## Ba2PdAu6Si [No. 166]
r²SCAN results
perceptual lightness L*: 76
color coordinate a*: 3
yellowness (b*): 2
C*ab: 4

## Y2MgPt4Ga3 [P-4m2]
r²SCAN results
perceptual lightness L*: 77
color coordinate a*: 3
yellowness (b*): 15
C*ab: 15

## WNi5Zn4 [No. 123]
r²SCAN results
perceptual lightness L*: 81
color coordinate a*: -1
yellowness (b*): 11
C*ab: 11

## Eu3InP3 [No. 62]
r²SCAN+rVV10 results
perceptual lightness L*: 63
color coordinate a*: -2
yellowness (b*): -6
C*ab: 6

## Ca5Ag4Sn [No. 123]
r²SCAN results
perceptual lightness L*: 80
color coordinate a*: 5
yellowness (b*): 7
C*ab: 9

## RhZn5 [No. 71]
r²SCAN results
perceptual lightness L*: 75
color coordinate a*: 0.00
yellowness (b*): -2
C*ab: 2

## TiPtAuZn [No. 216]
r²SCAN results
perceptual lightness L*: 74
color coordinate a*: -7
yellowness (b*): 9
C*ab: 12

## Pd5Ag4Au [No. 123]
r²SCAN results
perceptual lightness L*: 79
color coordinate a*: 1
yellowness (b*): 6
C*ab: 6